Q: What does r2SCAN+U give for MgCdMnCl6 in No. 102?
A: The average Bader volume of Mg is 5.6 Å³, the average Bader volume of Cd is 15.9 Å³, the average Bader volume of Mn is 11.5 Å³ and the average Bader volume of Cl is 29.6 Å³.

Q: What does r2SCAN give for HfRhIrGa in No. 119?
A: The volume-normalised absorption cross-section of a small spherical particle in water over 400–700 nm is 13 μm²/μm³ and the volume-normalised absorption cross-section of a small spherical particle in water over 700–1350 nm is 3.0 μm²/μm³.

Q: What does r2SCAN+DMFT at 600 K with a fixed double counting, paramagnetic give for Co2Pt3 in No. 164 (double counting: fixed, bands: r2scan, kelvin: 600)?
A: The charge gap of the paramagnetic DMFT solution is 0.0 eV, the maximum persistent local magnetic moment along one axis in the paramagnetic state (DMFT) is 1.33 μ_B and the maximum instantaneous local moment along a single axis (DMFT) is 1.76 μ_B.

Q: What does r2SCAN+U give for Na2BiCrF8 in No. 65?
A: The bismuth 6s occupation number per atom is 1.9, the occupied Bi 6s band center relative to the valence band maximum is -8.17 eV, the bismuth 6p occupation number per atom is 0.9, the occupied Bi 6p band center relative to the valence band maximum is -4.86 eV, the chromium 3d occupation number per atom is 3.8 and the occupied Cr 3d band center relative to the valence band maximum is -2.09 eV.

Q: What does HSE06 give for δ-Al3Ni2 ([0001]–[11-20] shear strain: +1.5%)?
A: The lowest optical phonon frequency at Γ (imaginary shown as negative) is 204.8 cm-1.

Q: What does r2SCAN give for RbKGa3 in No. 139?
A: The mean atomic volume is 28.5 A^3/atom.

Task: estimate the r2SCAN+D4 result for Sc2SBr2 in No. 166.
Answer: net magnetic moment μ 0.00 μB/atom

Task: estimate the r2SCAN result for LaCrO4(OH) in P21/c.
Answer: principal EFG component Vzz at the La site -6.10 ×10²¹ V/m², ηQ(La) 0.82, absolute value of the nuclear quadrupole coupling constant of lanthanum 30.4 MHz, highest nuclear quadrupole resonance frequency of lanthanum 6.03 MHz, principal EFG component Vzz at the Cr site 0.96 ×10²¹ V/m² and ηQ(Cr) 0.91

Task: estimate the r2SCAN result for AuCu3-type GdSn3.
Answer: magnitude of the Gd spin magnetic moment with spin-orbit coupling 7.10 μ_B

Q: What does r2SCAN give for YNiGa4 in No. 63?
A: The net magnetic moment μ is 0.00 μB/atom.

Q: What does r2SCAN give for MgInGaS4 in Imma?
A: The average Bader volume of Mg is 5.6 Å³, the average Bader volume of In is 14.6 Å³, the average Bader volume of Ga is 13.2 Å³ and the average Bader volume of S is 27.6 Å³.

Q: What does GW (G₀W₀@HSE06) give for KBiCl6 in No. 166?
A: The theoretical smallest direct gap is 3.519 eV.

Q: What does r2SCAN give for the (110) surface of Be6In5Al7Si6N24 in P1 (remark: may be polar)?
A: The surface formation energy is 1.95 J m-2.

Task: estimate the HSE06 result for substitutional nitrogen on the tellurium site in AgCuCdSiTe4 in No. 82.
Answer: ε(−/0) − Ev 0.04 eV and Ec − ε(−/0) 1.13 eV

Task: estimate the HSE06 result for Ti15VO24 in No. 1.
Answer: maximum absolute local magnetic moment on V (atomic-sphere integration) 2.07 μ_B and maximum absolute local magnetic moment on Ti (atomic-sphere integration) 0.69 μ_B

Q: What does HSE06+D3 give for C5H6N4S in P21?
A: The mean atomic volume is 10.7 A^3/atom.

Task: estimate the r2SCAN result for Na5LaMo4O16 in No. 88.
Answer: dNN(Mo–O) 1.75 angstrom, dNN(Na–O) 2.29 angstrom and dNN(La–O) 2.49 angstrom

Q: What does r2SCAN give for MgSnP2(001) in No. 122 (outermost layer a half-occupied layer of P, subsurface MgSn)?
A: The theoretical E_gap at the surface is 0.52 eV.

Q: What does r2SCAN+U give for O3-NaCrO2 in R-3m?
A: The phonon free energy Fph(50 K) is 69 meV/atom, the phonon free energy Fph(100 K) is 68 meV/atom, the phonon free energy Fph(200 K) is 63 meV/atom, the phonon free energy Fph(298 K) is 50 meV/atom, the phonon free energy Fph(600 K) is -25 meV/atom and the phonon free energy Fph(1000 K) is -180 meV/atom.

Q: What does r2SCAN give for CaB5O7F3 in No. 36 (absolute temperature 300 K)?
A: The CV is 2.21 MJ/(m³ K).

Task: estimate the HSE06 with spin–orbit coupling result for p-type transport in Ba4SrAu2O8 in No. 139.
Answer: maximum power factor per unit relaxation time (PF/τ) for Seebeck magnitudes ≥ 100 μV/K at 300 K 10 ×10¹⁰ W/(m K² s)

Task: estimate the r2SCAN+rVV10 result for Ba3BiP in P21/c.
Answer: energy spacing of the two uppermost valence bands 0.00 eV

Task: estimate the r2SCAN result for RbGe3NbO9 in P-6c2.
Answer: energy spacing of the two uppermost valence bands 0.01 eV

Q: What does r2SCAN+rVV10 give for Na2PbInCl5 in No. 36?
A: The mean Bader charge on sodium atoms is 0.89 e, the mean Bader charge on lead atoms is 1.31 e, the mean Bader charge on indium atoms is 0.77 e and the mean Bader charge on chlorine atoms is -0.77 e.